## scandium aluminum gallium nitride (Sc2Al2GaN5) (space group R-3m, no. 166)
DFT-HSE06 results
unit cell volume (hexagonal axes, 30 atoms): 290.1 Å³
volume per atom: 9.670 Å³

## lead zinc sulfide (Pb4ZnS5) (space group R-3m, no. 166)
DFT-HSE06 results
volume of the unit cell (hexagonal axes, 30 atoms): 727.6 Å³

## Ba7Sr8TaO4(O2)14 (space group P1, no. 1)
DFT-r2SCAN results
volume of the unit cell (Z = 1): 761.8 Å³
volume per atom: 15.87 Å³

## titanium tantalum silicide (TiTaSi2) (space group R-3m, no. 166)
DFT-PBEsol results
volume of the unit cell (hexagonal axes): 195.7 Å³
number of atoms in the cell: 12

## Be2Ge2P3Bi (space group C2, no. 5)
DFT-r2SCAN results
unit cell volume (Z = 2): 314.9 Å³

## lanthanum iridium silicide (LaIrSi) (space group P4/nmm, no. 129)
DFT-r2SCAN results
volume of the unit cell: 132.3 Å³
number of formula units Z: 2

## Ni3VSe3S (space group R3m, no. 160)
DFT-r2SCAN results
conventional cell volume (hexagonal axes): 468.2 Å³
number of formula units Z: 3

## Mn3Pd12Cd intermetallic (space group P4/mmm, no. 123)
DFT-r2SCAN results
cell volume: 241.6 Å³
number of formula units Z: 1

## yttrium nickel telluride (Y2Ni2Te) (space group P-6m2, no. 187)
DFT-r2SCAN results
volume of the conventional unit cell: 111.1 Å³
number of formula units Z: 1

## Ca2HgZnS4 (space group R3m)
r2SCAN+D4 results
unit cell volume (hexagonal axes): 631.1 Å³
number of atoms in the cell: 24

## Nb2WRh9 (space group P4/mmm)
DFT-r2SCAN results
conventional cell volume (Z = 1): 172.0 Å³

## hafnium zirconium nitride (HfZrN2) (space group P4/mmm, no. 123)
r2SCAN+rVV10 results
unit cell volume: 46.88 Å³
number of formula units Z: 1

## indium mercury telluride (In2HgTe2) (space group P21/m, no. 11)
SG4 results
unit cell volume: 292.6 Å³
number of atoms in the cell: 10

## Ba2Ga2Al2Se7S (space group Cm)
DFT-r2SCAN results
cell volume: 809.0 Å³
number of formula units Z: 2

## Sn2SiGe3 (space group P3m1, no. 156)
PET-MAD-S 1.6 (machine-learned potential) results
unit cell volume (Z = 1): 158.0 Å³

## yttrium ruthenium boride (YRu3B2) (space group P6/mmm, no. 191)
DFT-r2SCAN results
cell volume V (Z = 1): 78.66 Å³

## SiSeBr2 (space group Pna21, no. 33)
DFT-r2SCAN results
unit cell volume (16 atoms): 534.7 Å³

## Cd3S2Te (space group I-4m2)
DFT-r2SCAN results
unit cell volume (12 atoms): 340.7 Å³
volume per atom: 28.39 Å³

## lithium barium cadmium germanide (Li2BaCd2Ge2) (space group R-3m, no. 166)
DFT-PBEsol results
unit cell volume (hexagonal axes): 463.1 Å³
number of atoms in the cell: 21
volume per atom: 22.05 Å³

## Ge2CTe6 (space group C222)
DFT-PBE results
volume of the conventional unit cell: 749.6 Å³
number of atoms in the cell: 18
volume per atom: 41.65 Å³

## Y2MgNi intermetallic (space group P4/mmm, no. 123)
DFT-r2SCAN results
unit cell volume (4 atoms): 93.88 Å³

## FePd2Cu intermetallic (space group P4/mmm, no. 123)
rev-vdW-DF2 results
conventional cell volume (4 atoms): 53.88 Å³

## t-zirconium oxide
DFT-PBEsol results
unit cell volume (Z = 2): 66.59 Å³

## La5Ga4 intermetallic (space group C2/m, no. 12)
DFT-r2SCAN results
unit cell volume (Z = 2): 515.0 Å³

## thulium tantalum boride (TmTa5B12) (space group P2/m, no. 10)
DFT-r2SCAN results
unit cell volume (Z = 1): 169.0 Å³

## RuPt2AgAu4 (space group R-3m)
DFT-r2SCAN results
unit cell volume (hexagonal axes): 400.3 Å³
number of atoms in the cell: 24

## half-Heusler yttrium platinum antimonide
DFT-PBEsol results
volume of the conventional unit cell: 278.3 Å³
number of formula units Z: 4
volume per atom: 23.19 Å³

## titanium niobium tin sulfide (Ti2NbSnS8) (space group P2/m, no. 10)
rVV10 results
unit cell volume: 250.2 Å³
number of formula units Z: 1

## titanium tantalum carbide (TiTaC) (space group Imma, no. 74)
DFT-r2SCAN results
conventional cell volume (24 atoms): 322.6 Å³

## potassium gold indium iodide (K2AuInI6) (space group R3, no. 146)
r2SCAN+rVV10 results
volume of the unit cell (hexagonal axes): 1174 Å³
number of atoms in the cell: 30

## silver iodate (space group C2, no. 5)
DFT-PBEsol results
unit cell volume (20 atoms): 332.2 Å³
volume per atom: 16.61 Å³

## IrAl3 intermetallic (space group P63/mmc, no. 194)
TM results
volume of the unit cell: 121.0 Å³
number of formula units Z: 2